First-principles data

| Crystal | Space group | Theory | Result |
|---|---|---|---|
| HgCdC₄N₄S₄ | I4̄ | r2SCAN+SOC | conventional cell volume 574.3 Å³; number of formula units Z 2; volume per atom 20.51 Å³ |
| TmTbNi14Ga3 | R3m | PBE | cell volume (hexagonal axes) 734.7 Å³; number of formula units Z 3; volume per atom 12.89 Å³ |
| Hf4Mo | Fmmm | r2SCAN | unit cell volume 414.4 Å³; number of atoms in the cell 20 |
| CsKHf₂Te₄ | Pm | BEEF-vdW | unit-cell volume (8 atoms) 270.3 Å³ |
| K₂Fe₂₁C₆ | Fm3̄m | PBE | cell volume V (Z = 4) 1239 Å³ |
| cassiterite (SnO₂) | - | LAK | unit cell volume (Z = 2) 73.98 Å³; volume per atom 12.33 Å³ |
| Sc₂Se | I4/mmm | HSE06 | conventional cell volume 231.8 Å³; number of formula units Z 4 |
| AgIO3 | Pca21 | MS2 | unit cell volume 617.6 Å³; number of atoms in the cell 40 |